Calculated properties

- La2CI (space group P63/mmc): r²SCAN square root of the Fermi-surface average of v_F² 3.88 10⁵ m/s, ω_p,mid/ω_p,min 6.2
- BaNiAsH (space group P4/nmm, #129): r²SCAN square root of the Fermi-surface average of v_F² 4.79 10⁵ m/s, ω_p,mid/ω_p,min 7.0
- Zr₅Sn₃ (space group P6₃/mcm, #193): r²SCAN square root of the Fermi-surface average of v_F² 3.41 10⁵ m/s, ω_p,mid/ω_p,min 1.0
- TiNi3-type ThPd₃ (space group P6₃/mmc, #194): r²SCAN square root of the Fermi-surface average of v_F² 5.52 10⁵ m/s
- Zr₃AlN (space group Cmcm, #63): r²SCAN square root of the Fermi-surface average of v_F² 4.23 10⁵ m/s
- Nb5Ga3 (space group I4/mcm): r²SCAN square root of the Fermi-surface average of v_F² 3.02 10⁵ m/s
- NiCuAl₂ (space group Fm3̄m, #225): r²SCAN square root of the Fermi-surface average of v_F² 10.45 10⁵ m/s
- La5Ge3 (space group P63/mcm): r²SCAN square root of the Fermi-surface average of v_F² 2.33 10⁵ m/s
- LiCaGe₂ (space group Pnma, #62): r²SCAN square root of the Fermi-surface average of v_F² 4.39 10⁵ m/s, plasma energy ratio max(ħω_p)/min(ħω_p) 1.83
- Nb₃Ni₂Rh₄B₆ (space group P1, #1): r²SCAN square root of the Fermi-surface average of v_F² 2.25 10⁵ m/s
- W₂Mn₂Al₁₁ (space group P1̄, #2): r²SCAN square root of the Fermi-surface average of v_F² 3.50 10⁵ m/s
- ScMoC₂ (space group P6₃/mmc, #194): r²SCAN square root of the Fermi-surface average of v_F² 3.31 10⁵ m/s
- Sc₅Si₃ (space group P6₃/mcm, #193): r²SCAN square root of the Fermi-surface average of v_F² 1.99 10⁵ m/s
- LaMnCuGe₂ (space group P4/nmm, #129): r²SCAN square root of the Fermi-surface average of v_F² 2.90 10⁵ m/s
- CsRuCuAs₂ (space group I4̄m2, #119): r²SCAN square root of the Fermi-surface average of v_F² 5.38 10⁵ m/s, ω_p,mid/ω_p,min 7.1
- FeIr₃ (space group I4/mmm, #139): r²SCAN square root of the Fermi-surface average of v_F² 5.02 10⁵ m/s